crystal & symmetry & functional & result \\
\hline
C2N4O4Se3 & C2/c & r2SCAN+D3(BJ) & unit cell volume 830.0 Å³; number of atoms in the cell 52 \\
TaW3 & Cmmm & PET-OMAD-S (machine-learned potential) & unit cell volume (Z = 2) 129.0 Å³ \\
ZrTiPt2Pd4 & P4/mmm & SevenNet-0 (machine-learned potential) & cell volume 127.8 Å³; number of formula units Z 1 \\
scheelite-type KTcO4 & I41/a & GGA-PBE & cell volume V 438.5 Å³; number of atoms in the cell 24 \\
Ti2Cr2C3 & R-3m & GGA-PBEsol & unit cell volume (hexagonal axes) 210.0 Å³; number of formula units Z 3 \\
BaNi2Cu3 & P6/mmm & r²SCAN & cell volume V (Z = 1) 93.48 Å³ \\
VCr2 & P21/m & r²SCAN & unit cell volume (Z = 2) 70.85 Å³ \\
PtAg2 & I4/mmm & GGA-PBE & unit cell volume 101.1 Å³; number of atoms in the cell 6 \\